formula  space group  method  mean Bader effective charge QB of Fr [e]  mean Bader effective charge QB of Bi [e]  mean Bader effective charge QB of F [e]
Bi1 F6 Fr2  P-3m1  DFT (r2SCAN)  0.95  2.51  -0.74